DFT results

With PET-OMAD-S (machine-learned potential), we obtain for InAlSe2 (space group Cm) a unit cell volume of 411.4 Å³ and a number of formula units Z of 4.
With DFT-r2SCAN, we obtain for CuAl5O8 (space group P4332) a volume of the conventional unit cell of 514.6 Å³ and a number of formula units Z of 4.